Simulation summary

Sc5Ga2Sb2 (Cmce) by r2SCAN -> number of 3d electrons per scandium atom in filled states 1.8, occupied Sc 3d band centre relative to E_F -1.89 eV, number of 4s electrons per gallium atom in filled states 1.2, occupied Ga 4s band centre relative to E_F -6.56 eV, number of 4p electrons per gallium atom in filled states 2.8, occupied Ga 4p band centre relative to E_F -2.03 eV
Hg3Li (P6_3/mmc) by r2SCAN -> number of 5d electrons per mercury atom in filled states 10, occupied Hg 5d band centre relative to E_F -7.49 eV
CoCeGe (P4/nmm) by r2SCAN -> number of 5d electrons per cerium atom in filled states 2.5, occupied Ce 5d band centre relative to E_F -2.11 eV, number of 4f electrons per cerium atom in filled states 1.1, occupied Ce 4f band centre relative to E_F -0.47 eV, number of 3d electrons per cobalt atom in filled states 7.8, occupied Co 3d band centre relative to E_F -1.90 eV
GaNi7As2Te2 (I4/mmm) by r2SCAN -> number of 4s electrons per arsenic atom in filled states 1.7, occupied As 4s band centre relative to E_F -11.54 eV, number of 4p electrons per arsenic atom in filled states 3.7, occupied As 4p band centre relative to E_F -3.83 eV, number of 5s electrons per tellurium atom in filled states 1.9, occupied Te 5s band centre relative to E_F -12.03 eV
C11H11N3O (P2_1) by r2SCAN+rVV10 -> number of 2p electrons per carbon atom in filled states 2.7, centre of gravity of the occupied C 2p states with respect to the top of the valence band -5.31 eV, number of 1s electrons per hydrogen atom in filled states 0.6, centre of gravity of the occupied H 1s states with respect to the top of the valence band -6.42 eV, number of 2p electrons per oxygen atom in filled states 4.7, centre of gravity of the occupied O 2p states with respect to the top of the valence band -3.80 eV
C14H12CdN4OS2 (C2/c) by r2SCAN+rVV10 -> number of 2p electrons per nitrogen atom in filled states 3.9, centre of gravity of the occupied N 2p states with respect to the top of the valence band -5.05 eV, number of 1s electrons per hydrogen atom in filled states 0.6, centre of gravity of the occupied H 1s states with respect to the top of the valence band -6.69 eV, number of 3p electrons per sulfur atom in filled states 4.4, centre of gravity of the occupied S 3p states with respect to the top of the valence band -2.60 eV
PbCu3TeO7 (Pnma) by r2SCAN+U -> number of 5s electrons per tellurium atom in filled states 0.7, centre of gravity of the occupied Te 5s states with respect to the top of the valence band -10.17 eV, number of 5p electrons per tellurium atom in filled states 1.3, centre of gravity of the occupied Te 5p states with respect to the top of the valence band -5.98 eV, number of 2p electrons per oxygen atom in filled states 5.1, centre of gravity of the occupied O 2p states with respect to the top of the valence band -3.22 eV
bismuth sesquioxide (P4_2/nmc) by r2SCAN -> number of 6s electrons per bismuth atom in filled states 1.7, centre of gravity of the occupied Bi 6s states with respect to the top of the valence band -8.12 eV, number of 6p electrons per bismuth atom in filled states 1.4, centre of gravity of the occupied Bi 6p states with respect to the top of the valence band -3.34 eV, number of 2p electrons per oxygen atom in filled states 5.0, centre of gravity of the occupied O 2p states with respect to the top of the valence band -2.28 eV
LaK3Si2O7 (P6_3/mmc) by r2SCAN -> number of 3p electrons per potassium atom in filled states 6.0, centre of gravity of the occupied K 3p states with respect to the top of the valence band -12.25 eV, number of 5d electrons per lanthanum atom in filled states 1.2, centre of gravity of the occupied La 5d states with respect to the top of the valence band -2.57 eV, number of 4f electrons per lanthanum atom in filled states 0.2, centre of gravity of the occupied La 4f states with respect to the top of the valence band -1.64 eV
Zn4CdTe5 (P3m1) by r2SCAN+rVV10 -> number of 5p electrons per tellurium atom in filled states 5.1, centre of gravity of the occupied Te 5p states with respect to the top of the valence band -2.61 eV
Al4Y3La (P4/mmm) by r2SCAN -> number of 3p electrons per aluminum atom in filled states 2.1, occupied Al 3p band centre relative to E_F -2.08 eV
Al4Ag4Ca (I4/m) by r2SCAN -> number of 4d electrons per silver atom in filled states 9.8, occupied Ag 4d band centre relative to E_F -5.94 eV, number of 3p electrons per aluminum atom in filled states 2.6, occupied Al 3p band centre relative to E_F -3.58 eV
GdAg2Zn3 (P6/mmm) by r2SCAN -> number of 5d electrons per gadolinium atom in filled states 2.6, occupied Gd 5d band centre relative to E_F -2.06 eV, number of 4f electrons per gadolinium atom in filled states 7.0, occupied Gd 4f band centre relative to E_F -5.78 eV, number of 4d electrons per silver atom in filled states 9.8, occupied Ag 4d band centre relative to E_F -5.43 eV
AmRb6O6 (R-3) by r2SCAN -> number of 4p electrons per rubidium atom in filled states 5.9, centre of gravity of the occupied Rb 4p states with respect to the top of the valence band -11.10 eV, number of 6d electrons per americium atom in filled states 1.6, centre of gravity of the occupied Am 6d states with respect to the top of the valence band -2.76 eV, number of 5f electrons per americium atom in filled states 5.7, centre of gravity of the occupied Am 5f states with respect to the top of the valence band -1.71 eV
Nb2O3F3 (R-3m) by r2SCAN -> number of 4d electrons per niobium atom in filled states 2.6, occupied Nb 4d band centre relative to E_F -6.23 eV, number of 2p electrons per oxygen atom in filled states 4.7, occupied O 2p band centre relative to E_F -5.73 eV, number of 2p electrons per fluorine atom in filled states 5.6, occupied F 2p band centre relative to E_F -7.16 eV
OsGdB2 (Pnma) by r2SCAN -> number of 2p electrons per boron atom in filled states 2.5, occupied B 2p band centre relative to E_F -4.20 eV